First-principles data

compound; space group; case; method; γ_el [mJ/(mol K²)]
Ru3NiAl4; Cmmm, no. 65; under uniaxial strain of -0.8% in the [001] direction; PBEsol+DMFT; 8.952
CoAg; R-3m, no. 166; +1.6% biaxial strain parallel to (0001); PBEsol+DMFT; 100.74
V3W3Sb2; R32, no. 155; -; PBEsol+DMFT; 15.624
CoAl3; P-3m1, no. 164; -; PBEsol+DMFT; 10.832
CoNi; P-3m1, no. 164; -; PBEsol+DMFT; 29.32
CaPdN; P4/mmm, no. 123; -; PBEsol+DMFT; 4.086
BaRhCoP2; I-4m2, no. 119; lattice parameters set to BaRhCoAs2 values; PBEsol+DMFT; 18.005
Co3Cu4; R3, no. 146; -; PBEsol+DMFT; 119.70
NbNi6In; P4/mmm, no. 123; -; PBEsol+DMFT; 3.608
Ru4FeIr4; I4/mmm; (101) surface, 10.2 Å film; PBEsol+DMFT; 71.559
LuVCo4; F-43m, no. 216; -; PBEsol+DMFT; 33.678
CaRhSi; P4/nmm, no. 129; (100) facet, 4.1 Å slab; PBEsol+DMFT; 8.133